First-principles data

BiInSe2 (C2/m, #12), electrons as charge carriers; r2SCAN with spin–orbit coupling (remark: The undoped crystal's own electrons and holes change the coefficient by 10 μV/K or more up to 10²⁰ per cm³ at 300 K, up to 10²⁰ at 600 K and up to 10²⁰ at 900 K, and the second set's often at heavier doping and lower temperature too. Those values, of which some even have their sign reversed, hang on the overlap, and on giving electrons and holes the same relaxation time. r2SCAN can close a real gap. HSE06 gives these bands no gap); Seebeck coefficient S at T = 900 K and doping concentration 1e+18 cm⁻³: 23 μV K⁻¹; Seebeck coefficient S at T = 900 K and doping concentration 1e+19 cm⁻³: 21 μV K⁻¹; Seebeck coefficient S at T = 900 K and doping concentration 1e+20 cm⁻³: 0 μV K⁻¹; Seebeck coefficient S at T = 900 K and doping concentration 1e+21 cm⁻³: -48 μV K⁻¹